AlSb (F-43m), on the lattice of GaSb by LDA (VWN) => orientationally averaged effective hole mass (harmonic average) 0.152 m_0; vs lab value: unstrained AlSb (F-43m): hole mass 0.4 m_e
rock-salt NaF (Fm-3m), -1% uniaxial strain along [110] by DFT (PBEsol) => orientationally averaged effective hole mass (harmonic average) 2.333 m_0, energy relative to the unstrained structure 0.158 meV atom⁻¹, stress along the uniaxial loading direction (positive for tension) -0.772 GPa
ScInN2 (P4/mmm), 1 + 1 superlattice by DFT (r2SCAN) (remark: doubtful) => orientationally averaged effective hole mass (harmonic average) 0.534 m_0
As2 Ga5 P2 Sb1 (#8), (001) biaxial strain, ε = -1.5% by PBEsol+D3(BJ) (remark: doubtful) => orientationally averaged effective hole mass (harmonic average) 0.119 m_0
Be1 Br1 Cl1 (#46), ε_[001] = -2%, uniaxial by GLLB-SC (remark: doubtful) => orientationally averaged effective hole mass (harmonic average) 4.377 m_0
As1 B1 O4 (#82), constrained to the BPO4 lattice by PBE+D3(BJ) (remark: doubtful) => orientationally averaged effective hole mass (harmonic average) 2.322 m_0
cubic GaSb, under an applied pressure of 3 GPa by WC => orientationally averaged effective hole mass (harmonic average) 0.049 m_0; vs lab value: GaSb (F-43m) at ambient pressure: hole mass 0.39 m_e (weighted average)
cubic BaF2 (#225), under an applied pressure of 10 GPa by PBEsol+D3(BJ) (remark: doubtful) => orientationally averaged effective hole mass (harmonic average) 2.746 m_0
O6 Pb2 Sn1 Zr1 (#99), (110) biaxial strain, ε = +1% by DFT (r2SCAN) => orientationally averaged effective hole mass (harmonic average) 0.992 m_0
cubic Li3Sb, (001) biaxial strain, ε = -0.8% by PBEsol+D3(BJ) => orientationally averaged effective hole mass (harmonic average) 0.260 m_0, energy relative to the unstrained structure 0.424 meV atom⁻¹, avg. in-plane stress (+ = tension) -0.518 GPa
CuAu-ordered GaAlAs2 (P-4m2) by DFT (r2SCAN) => orientationally averaged effective hole mass (harmonic average) 0.197 m_0
half-Heusler TiNiSn, under an applied pressure of 5 GPa by DFT (r2SCAN) => orientationally averaged effective hole mass (harmonic average) 0.852 m_0
fluorite CdF2 (#225) by optB88-vdW => orientationally averaged effective hole mass (harmonic average) 2.743 m_0
Mg1 Pb2 Se2 Te1 (#139) by DFT (r2SCAN) => orientationally averaged effective hole mass (harmonic average) 0.270 m_0
Na2Te (Fm-3m), at 6 GPa by r2SCAN+D3(BJ) (remark: doubtful) => orientationally averaged effective hole mass (harmonic average) 0.688 m_0
ScIn4GaN6 (P3m1) by DFT-LDA => orientationally averaged effective hole mass (harmonic average) 0.294 m_0
Al1 B1 In2 N4 (#6) by DFT-LDA => orientationally averaged effective hole mass (harmonic average) 0.426 m_0
w-BN by r2SCAN+D3(BJ) => orientationally averaged effective hole mass (harmonic average) 0.667 m_0
ScGaN2 (P3m1), +2% biaxial strain in the (0001) plane, other dimensions held by DFT (r2SCAN) (remark: doubtful) => orientationally averaged effective hole mass (harmonic average) 1.565 m_0
Pd1 Sn1 Ti1 (#216), constrained to the HfPdSn lattice by GLLB-SC => orientationally averaged effective hole mass (harmonic average) 0.947 m_0
zinc-blende CdTe (#216) by DFT (PBEsol) => orientationally averaged effective hole mass (harmonic average) 0.133 m_0, VRH shear modulus G 14.08 GPa, Young's modulus E in the Hill approximation 37.97 GPa, single-crystal elastic constant C11 53.18 GPa, single-crystal elastic constant C12 36.12 GPa; vs lab value: hole mass 0.63 m_e, shear modulus 14.2 GPa, Young's modulus 37 GPa (zincblende), C11 55.7 GPa (zincblende), C12 37.4 GPa (zinc blende, 298 K)
O8 Ti3 Zr1 (#21), ε_[001] = +1.5%, uniaxial by DFT-LDA (remark: doubtful) => orientationally averaged effective hole mass (harmonic average) 2.329 m_0
Ge2 Se1 Te1 (#8) by DFT (r2SCAN) (remark: doubtful) => orientationally averaged effective hole mass (harmonic average) 0.222 m_0
Cd1 Ge1 N2 (#166) by GLLB-SC => orientationally averaged effective hole mass (harmonic average) 0.673 m_0
Hf1 Pt1 Si1 (#216), (001) biaxial strain, ε = +1.2% by GLLB-SC => orientationally averaged effective hole mass (harmonic average) 0.399 m_0
O2 Sn1 Zn1 (#99) by DFT-LDA => orientationally averaged effective hole mass (harmonic average) 1.000 m_0
Al1 Cl3 (#12) by vdW-DF-cx => orientationally averaged effective hole mass (harmonic average) 1.532 m_0
Ca1 Hf2 O6 Sr1 (#123) by LDA+U (remark: doubtful) => orientationally averaged effective hole mass (harmonic average) 1.246 m_0
4H-PbI2 by PBEsol+D3(BJ) => orientationally averaged effective hole mass (harmonic average) 0.851 m_0
Hg1 Mg2 S3 (#156) by GLLB-SC => orientationally averaged effective hole mass (harmonic average) 0.483 m_0
Ge1 Mg1 N2 (#122) by GLLB-SC => orientationally averaged effective hole mass (harmonic average) 0.648 m_0
Mg1 Se2 Zn1 (#156) by revPBE => orientationally averaged effective hole mass (harmonic average) 0.363 m_0, VRH shear modulus G 18.10 GPa, Young's modulus E in the Hill approximation 47.92 GPa, single-crystal elastic constant C11 70.27 GPa, single-crystal elastic constant C12 35.11 GPa